{"formula": "PbMgO₃", "sg": "R3c", "xc": "r2SCAN meta-GGA", "DOS effective mass md* of the conduction band [m₀]": 0.30, "effective density of states in the conduction band at room temperature [cm⁻³]": 4.2e+18, "energy difference between the first and second conduction bands [eV]": 2.73, "hole mass [m₀]": 2.9, "density of states effective mass of holes [m₀]": 11, "effective valence band density of states (300 K) [cm⁻³]": 8.9e+20}